Computed values

Calculations on BaAgSn (#194) with r2SCAN yield an average spin moment m$_s$ per Sn site including the moments it induces of 0.25 Bohr magnetons. With r2SCAN+U, we obtain for LaCr(PO$_4$)$_2$ (#147) an average spin moment m$_s$ per Cr site including the moments it induces of 3 Bohr magnetons. Calculations on InCrO$_4$ (#63) with r2SCAN+U yield an average spin moment m$_s$ per Cr site including the moments it induces of 1 Bohr magnetons. Calculations on RaNbF$_6$ (#12) with r2SCAN yield an average spin moment m$_s$ per Nb site including the moments it induces of 1 Bohr magnetons. Calculations on Ba$_2$FeScO$_5$ (#36) with r2SCAN yield an average spin moment m$_s$ per Fe site including the moments it induces of 4.83 Bohr magnetons. Calculations on FeSbO$_4$ (#119) with r2SCAN yield an average spin moment m$_s$ per Fe site including the moments it induces of 4.74 Bohr magnetons. With r2SCAN, we obtain for HfZr$_2$Co$_2$ (#127) an average spin moment m$_s$ per Co site including the moments it induces of 0.83 Bohr magnetons. Calculations on Co$_3$CrO$_8$ (#12) with r2SCAN+U+rVV10 yield an average spin moment m$_s$ per Cr site including the moments it induces of 2 Bohr magnetons. Calculations on KAgMnI4 (I-4) with r2SCAN+U+rVV10 yield an average spin moment m$_s$ per Mn site including the moments it induces of 5 Bohr magnetons. With r2SCAN, we obtain for KLiMnN$_2$ (#12) an average spin moment m$_s$ per Mn site including the moments it induces of 2.3 Bohr magnetons. With r2SCAN, we obtain for KPtF$_6$ (#148) an average spin moment m$_s$ per Pt site including the moments it induces of 0.99 Bohr magnetons. Calculations on Ti$_3$Ni$_2$In$_3$ (#189) with r2SCAN yield an average spin moment m$_s$ per Ti site including the moments it induces of 0.41 Bohr magnetons. Calculations on NaTl2TiBr6 (P-1) with r2SCAN+U+rVV10 yield an average spin moment m$_s$ per Ti site including the moments it induces of 1 Bohr magnetons. Calculations on C$_{12}$H$_{32}$Br$_2$CoO$_{10}$ (#2) with r2SCAN+rVV10 yield an average spin moment m$_s$ per Co site including the moments it induces of 3 Bohr magnetons. With r2SCAN+U, we obtain for Ba$_3$Fe$_2$InO$_8$ (#164) an average spin moment m$_s$ per Fe site including the moments it induces of 4.5 Bohr magnetons.